NbS2Br2 (P-1) by r2SCAN + spin-orbit coupling -> intrinsic S at 900 K -434 μV K⁻¹
Ti-Ni-In compound TiNiIn (P63/mmc) by GGA-PBEsol -> compression modulus 137 GPa
Zr3Ni6Al2 (Im-3m) by r2SCAN meta-GGA -> elastic stiffness constant C11 237 GPa, elastic stiffness constant C12 118 GPa, elastic stiffness constant C44 101 GPa
RbSiTe2 (I4/mcm) by PET-OMat-S (machine-learned potential) -> lowest q = 0 optical phonon frequency ν_opt (minus sign if imaginary) -65.00 cm-1